[r2SCAN] V5W7 (C2/m): formation energy per atom = -0.08 eV per atom
[mBEEF] Ca2N2Br (#15) (remark: doubtful: it includes the strain energy of another functional's geometry): formation energy per atom = -1.20 eV per atom